DFT results

1. LaPd2Si2 (space group P4/nmm): r²SCAN real dielectric function ε1(633 nm) -2.3, optical dielectric constant (imaginary part, 633 nm) 12
2. 4Ha-niobium diselenide: r2SCAN+rVV10 real dielectric function ε1(633 nm) 11, optical dielectric constant (imaginary part, 633 nm) 5.7
3. La2Rh4Ge3P (space group P-4m2): r²SCAN real dielectric function ε1(633 nm) -0.15, optical dielectric constant (imaginary part, 633 nm) 11
4. PdPtCu2 (space group P4/mmm): r²SCAN real dielectric function ε1(633 nm) -9.2, optical dielectric constant (imaginary part, 633 nm) 17
5. BiAlS2 (space group P3m1): r2SCAN+rVV10 real dielectric function ε1(633 nm) 8.4, optical dielectric constant (imaginary part, 633 nm) 4.3
6. IrCu3Zn (space group P21/m): r²SCAN real dielectric function ε1(633 nm) -4.7, optical dielectric constant (imaginary part, 633 nm) 21
7. PdTe4 (space group Pmna): r2SCAN+rVV10 real dielectric function ε1(633 nm) -10, optical dielectric constant (imaginary part, 633 nm) 30
8. LaPdZn11 (space group C2/m): r²SCAN real dielectric function ε1(633 nm) -10, optical dielectric constant (imaginary part, 633 nm) 27
9. Sc2Pd3 (space group Cmcm): r²SCAN real dielectric function ε1(633 nm) -0.52, optical dielectric constant (imaginary part, 633 nm) 8.8
10. Tb3Tl5 (space group Cmcm): r²SCAN real dielectric function ε1(633 nm) -5.4, optical dielectric constant (imaginary part, 633 nm) 22
11. Sr2MgPd4P3 (space group P-4m2): r²SCAN real dielectric function ε1(633 nm) -3.3, optical dielectric constant (imaginary part, 633 nm) 11
12. MgPd5Al2 (space group Pbam): r²SCAN real dielectric function ε1(633 nm) -11, optical dielectric constant (imaginary part, 633 nm) 19
13. Ca2Zn4In3Al (space group P-4m2): r²SCAN real dielectric function ε1(633 nm) -0.51, optical dielectric constant (imaginary part, 633 nm) 28
14. hafnium phosphide (space group R3m): r²SCAN real dielectric function ε1(633 nm) 3.3, optical dielectric constant (imaginary part, 633 nm) 22
15. Tb2CoGa8 (space group P4/mmm): r²SCAN real dielectric function ε1(633 nm) -4.6, optical dielectric constant (imaginary part, 633 nm) 32
16. HfTiSn (space group P63/mmc): r²SCAN real dielectric function ε1(633 nm) 1.8, optical dielectric constant (imaginary part, 633 nm) 16
17. SrBi3 (space group Immm): r2SCAN+rVV10 real dielectric function ε1(633 nm) -11, optical dielectric constant (imaginary part, 633 nm) 25
18. La2Ni4GaGe3 (space group P-4m2): r²SCAN real dielectric function ε1(633 nm) -2.9, optical dielectric constant (imaginary part, 633 nm) 13
19. YMg2Pd9 (space group R-3m): r²SCAN real dielectric function ε1(633 nm) -9.1, optical dielectric constant (imaginary part, 633 nm) 17
20. CoNi (space group C2/m): r²SCAN real dielectric function ε1(633 nm) -9.6, optical dielectric constant (imaginary part, 633 nm) 21
21. Y3InN (space group P63/mmc): r²SCAN real dielectric function ε1(633 nm) 3.0, optical dielectric constant (imaginary part, 633 nm) 15
22. TiNb6Au (space group Amm2): r²SCAN real dielectric function ε1(633 nm) -11, optical dielectric constant (imaginary part, 633 nm) 27
23. Ba4AsOTe (space group Cmcm): r2SCAN+rVV10 real dielectric function ε1(633 nm) 6.2, optical dielectric constant (imaginary part, 633 nm) 0.88
24. Ca2Ir2Al (space group Immm): r²SCAN real dielectric function ε1(633 nm) -0.17, optical dielectric constant (imaginary part, 633 nm) 15